Ga4PtSr2Zn3 (P-4m2, No. 115) by DFT (r2SCAN) -> CIELAB lightness L* 83, CIELAB a* (+ red, − green) 3, colour coordinate b* 11, CIELAB chroma C* 11
BaGeZn (P63/mmc, No. 194) by DFT (r2SCAN) -> CIELAB lightness L* 68, CIELAB a* (+ red, − green) 11, colour coordinate b* 2, CIELAB chroma C* 11
LaPt3 (R-3m) by DFT (r2SCAN) -> CIELAB lightness L* 81, CIELAB a* (+ red, − green) 1, colour coordinate b* 3, CIELAB chroma C* 3
Ag5La6Sn (Immm, No. 71) by DFT (r2SCAN) -> CIELAB lightness L* 76, CIELAB a* (+ red, − green) 4, colour coordinate b* 6, CIELAB chroma C* 7